Calculated properties

InSc3Cu3Ba3O12 [I222]; r2SCAN+U; computed band gap 1.6 eV
In2GeO [I-42d]; hybrid DFT (HSE06); formation energy -0.4 eV per atom
AgVTe4 [C2/m]; r2SCAN+rVV10; largest spin moment within a sphere 1.93 μB
ZnAu3Ca2Si4 [P-4m2]; DFT (r2SCAN); volume 19 Å³ per atom
Zn4Ni4Ca3 [I-43m]; DFT (r2SCAN); mean Bader basin volume (Ca) 14.7 Å³; mean Bader basin volume (Ni) 16.6 Å³; mean Bader basin volume (Zn) 21.6 Å³
FeCrCoO4 [Imma]; DFT (r2SCAN) (remark: not the ground state); density of states within about 0.4 eV of the Fermi level 0.232 states/eV per atom; spin polarisation near the Fermi level -27.74 %; largest spin moment on one atom 3.864 μB
CuNiSr2 [P63/mmc], (10-10) slab, 7.2 Å film; HSEsol (remark: doubtful: it includes the strain energy of another functional's geometry); surface energy 0.8 J/m²
Rb2Se2 [P-62m], As_Se defect, site 4h at 1/3 2/3 0.2; DD-RSH-CAM; transition level above valence band (+1/0) 1.37 eV; transition level below conduction band (+1/0) 1.85 eV; transition level above valence band (0/-1) 2.95 eV; transition level below conduction band (0/-1) 0.28 eV
C20H12F6O4 [P-1]; r2SCAN + SOC; valence spin splitting 0.00 meV; valence spin splitting coefficient α 0.00 eV Å; conduction spin splitting 0.00 meV; conduction spin splitting coefficient α 0.00 eV Å
CuBS2(101) (I-42d) on a HfO2(110) (Fm-3m) substrate; r2SCAN+rVV10; work of separation 0.96 J/m²; shortest distance across 1.90 Å; interface dipole 1.16 eV
film of Ni(111) on zinc blende-type BN(110); r2SCAN+rVV10 with HSE06 band edges; electron barrier 3.16 eV
P213 CoSi(111) on P63/mmc Pt2Si3(0001); r2SCAN+rVV10; work of separation 3.31 J/m²; shortest distance across 2.13 Å; contact potential 0.79 eV